Simulation summary

DFT-r2SCAN run on LiTaO3 in P4mm, No. 99 finished: effective hole mass parallel to the ab plane = 2.4 m0, c-axis hole effective mass = 1.1 m0
r2SCAN+rVV10 run on C6H16I4N2Pb in P21/c finished: hole mass along the b-axis = 0.43 m0, c-axis hole effective mass = 0.51 m0, hole effective mass perpendicular to the bc plane = 11 m0
r2SCAN+U run on Ba2Ni(OH)6 in P2_1/c, No. 14 finished: hole mass along the b-axis = 6.8 m0, effective hole mass along a direction tilted 12° from the normal to the a–b plane = 36 m0, m_h at 12° to [100] = 47 m0
r2SCAN+rVV10 run on K2RuONBr5 in Pnma, No. 62 finished: hole mass along the b-axis = 2.8 m0, hole eff. mass (a direction) = 24 m0
DFT-r2SCAN run on Ba3ScIrO6 in R-3c, No. 167 finished: effective hole mass parallel to the ab plane = 20 m0, c-axis hole effective mass = 1.2 m0
r2SCAN+U+rVV10 run on Rb2FeI4 in P2_1, No. 4 finished: hole mass along the b-axis = 3.1 m0, hole eff. mass (a direction) = 3.1 m0
r2SCAN+rVV10 run on C26H22Ag2F14O4S2 in P-1, No. 2 finished: m_h at 2° to [100] = 0.91 m0, m_h* (7° from b*) = 5.2 m0
r2SCAN+rVV10 run on C14H16FeN2O6 in P21/c finished: hole eff. mass (a direction) = 3.3 m0, hole effective mass m_h* normal to the (001) plane = 31 m0, hole mass along the b-axis = 38 m0
DFT-r2SCAN run on Ba4PtTi2O10 in Cmce, No. 64 finished: hole eff. mass (a direction) = 1.9 m0, c-axis hole effective mass = 15 m0, hole mass along the b-axis = 15 m0
r2SCAN+rVV10 run on C10H4N2S4 in P2_1/c, No. 14 finished: hole eff. mass (a direction) = 8.6 m0
DFT-r2SCAN run on Cu15Nb2V3Se20 in P-42m, No. 111 finished: effective hole mass parallel to the ab plane = 0.67 m0, c-axis hole effective mass = 2.9 m0
r2SCAN+rVV10 run on K2NaErCl6 in P21/c finished: m_h* (15° from c) = 11 m0, hole mass along the b-axis = 25 m0, valence-band hole effective mass at an angle of 15° to the reciprocal axis a* = 27 m0